gallium chromium selenide GaCr$_4$Se$_8$ [F-43m, No. 216] by r²SCAN => logarithmic volume derivative of the magnetic moment 0.55, inverse volume compressibility 56.5 GPa
Sn in place of Si at the interface of C49-TiSi2(010) on Si(001), 1.69×10¹⁴ per cm² by HSE (remark: the contact is strongly strained; an idealized interface; the same calculation in r2SCAN failed its lab check) => ΔE$_{seg}$ (bulk Si → interface) -0.30 eV, dopant segregation energy, C49-TiSi$_2$ bulk to interface -1.54 eV, dopant partition energy in C49-TiSi$_2$ relative to the interior of silicon 1.24 eV
Mg$_3$Zn$_2$Se$_2$Te$_3$ [Imm2, No. 44], lattice fixed to that of Cd$_3$Zn$_2$Se$_2$Te$_3$ by r²SCAN => lowest Γ-point phonon frequency excluding acoustic modes (imaginary reported as negative) 39.78 cm-1
zircon-type SmAsO$_4$, temp. 300 K by r²SCAN => a-axis lattice thermal conductivity 9.9 W/m·K, lattice thermal conductivity along the b axis 9.9 W/m·K, lattice thermal conductivity along the c axis 13 W/m·K
lithium bismuth sulfide Li$_3$BiS$_4$ [I-42m, No. 121] by HSE => theoretical band gap 2.11 eV
KNiIO$_6$ [P312, No. 149], temp. 300 K by r²SCAN => a-axis κ$_{ph}$ within one 100 nm crystallite 9.2 W/m·K, κ$_L$ along b in a single 100 nm grain 9.2 W/m·K, lattice thermal conductivity along the c axis within a single 100 nm grain 1.1 W/m·K
cesium rubidium mercury antimonide Cs$_2$Rb$_2$HgSb$_2$ [R-3m, No. 166], biaxial ε$_∥$ = -2%, (0001) plane by PBEsol+D3 => theoretical direct gap E$_g$,dir 0.940 eV
chromium oxide CrO$_3$ [Ama2, No. 40] by HSE => ε$_∞$ 3.78, RI 1.94, birefringence Δn 0.383, below-bandgap Fresnel reflectance 0.103, high-frequency polarizability α$_∞$ 6.30 Å³ per formula unit [measured: CrO3 (Ama2): refractive index 1.874 (film, at 564 nm)]
La-Mg-Bi compound La$_3$MgBi$_5$ [P6$_3$/mcm, No. 193] by r2SCAN+rVV10 => interband contribution to ε$_2$ at 3 eV 16, interband contribution to ε$_2$ at 5 eV 7.7
Pb(XeF$_2$)$_3$(AsF$_6$)$_2$ [C2/m, No. 12] by r2SCAN+SOC => bandgap (r2SCAN, SOC included) 3.24 eV
C$_{12}$H$_9$I$_2$N$_3$Pb [Cc, No. 9] by r2SCAN+rVV10 => bulk modulus B 13 GPa
Ta [Im-3m, No. 229], vacancy-mediated Sn diffusion on the Ta sublattice, bcc by r²SCAN => migration barrier for 3D percolation 1.02 eV, maximum saddle-point energy of jumps in which the solute moves 0.72 eV, diffusion activation energy 3.72 eV, single-vacancy formation energy 3.05 eV, impurity-vacancy binding energy (positive for attraction) 0.34 eV
ZnMoTeO$_6$ [P2$_1$2$_1$2, No. 18], Ho$_{Te}$ by r2SCAN+rVV10 with HSE06 band edges => spectral width of the emission at room temperature (e⁻ capture, initial q = 0) 0.62 eV
CsRbMg2Bi2 [P4mm] by r2SCAN-L => volume 37.2 Å3/atom
Ir-Zn compound Ir$_3$Zn$_2$ [R-3m, No. 166] by r²SCAN => nearest-neighbour Ir–Zn distance 2.64 Å
C$_{10}$H$_{15}$Br$_2$Cl$_3$O [P2$_1$, No. 4] by r2SCAN+rVV10 => a-axis electron effective mass 2.2 m_0, m$_e$* along b 9.1 m_0
platinum phosphide Pt$_2$P [P4/mmm, No. 123] by GGA-PBEsol => volume 15.7 Å3/atom
lanthanum nickel copper germanide LaNiCuGe$_2$ [P4/nmm, No. 129] by r²SCAN => wavelength of the reflectance dip 550 nm, R$_{min}$ at the reflectivity dip 40 %
V-Au-Sn compound V$_2$AuSn [I4/mmm, No. 139] by r²SCAN => stiffness matrix element C$_{11}$ 157 GPa, stiffness matrix element C$_{12}$ 123 GPa, stiffness matrix element C$_{13}$ 90.2 GPa, stiffness matrix element C$_{33}$ 218 GPa, stiffness matrix element C$_{44}$ 93.9 GPa, stiffness matrix element C$_{66}$ 80.2 GPa
barium scandium antimonide BaScSb [P4/nmm, No. 129] by r2SCAN+rVV10 => electric field gradient (EFG) V$_{zz}$ at barium nuclei 1.08 ×10²¹ V/m², Ba quadrupolar asymmetry parameter η$_Q$ 0.00, Ba quadrupolar coupling magnitude 6.19 MHz, highest Ba NQR frequency 3.09 MHz, electric field gradient (EFG) V$_{zz}$ at scandium nuclei 1.10 ×10²¹ V/m², Sc quadrupolar asymmetry parameter η$_Q$ 0.00
Sr$_2$Sc$_2$(B$_2$O$_5$)(BO$_3$)$_2$(010) slab [P-1, No. 2], terminated by O over SrO by r²SCAN => shift of the outer O atoms toward the vacuum, relative to the slab midplane -0.26 Å
CuCr2Se4 [Fd-3m], (111) surface, ending in half a plane of Cr over Cu by r²SCAN => shift of the outer Cr atoms toward the vacuum, relative to the slab midplane -0.29 Å
double perovskite Ca$_3$WO$_6$, V$_{O}$, 4e Wyckoff site, (x, y, z) = (0.17, 0.18, 0.45) by r2SCAN with HSE06 band edges (remark: further charges may be stable) => PL FWHM (300 K, hole capture, initial charge +1) 0.77 eV
V-Rh-Pt compound V$_2$Rh$_3$Pt$_3$ [Pm, No. 6] by r²SCAN => saturation magnetic polarisation J$_s$ 0.005 T, spin polarization at the Fermi level -16 %
SrRhTeO$_6$ [P312, No. 149] by r2SCAN and HSE06 => ε$_∞$ 4.10, ionic part of the relative permittivity 5.81, RI 2.03, birefringence Δn 0.414, below-bandgap Fresnel reflectance 0.115, high-frequency polarizability α$_∞$ 15.4 Å³ per formula unit
niobium tungsten tin phosphide NbWSnP [Imm2, No. 44] by PET-OMat-S (machine-learned potential) (remark: without LO-TO splitting) => maximum zone-center phonon frequency (no LO-TO splitting) 363 cm-1
Ti-Pd-Sn compound Ti$_6$PdSn [Pm-3, No. 200] by r²SCAN => rigidity modulus 61.0 GPa, elastic modulus 158 GPa, Poisson's ratio ν 0.30, crystal density 6.29 g/cc, inverse volume compressibility 131 GPa, A^U 0.09
CaGe(PO$_4$)$_2$ [C2/c, No. 15], temp. 300 K by r²SCAN => median speed of heat-carrying phonons along the highest-κ direction 3.1 km/s, κ-weighted median phonon lifetime for transport along the most conductive direction 4.0 ps
chalcopyrite CuAlSe2 [I-42d], -1.5% biaxial strain in the (100) plane by GLLB-SC => m$_e$* 0.16 m_0
Zr4RuN2 [Cmcm] by r²SCAN => average atomic basin volume of zirconium from Bader analysis 14.1 Å³, average atomic basin volume of ruthenium from Bader analysis 26.4 Å³, average atomic basin volume of nitrogen from Bader analysis 13.0 Å³
(SOF$_3$)(AsF$_6$) [Pnma, No. 62] by r2SCAN+rVV10 => bulk modulus B 18 GPa
SiGe/a-HfO$_2$ interface by dielectric-dependent PBE0 (remark: a learned potential made the glass; this method failed its lab check) => theoretical gate dielectric bandgap 6.233 eV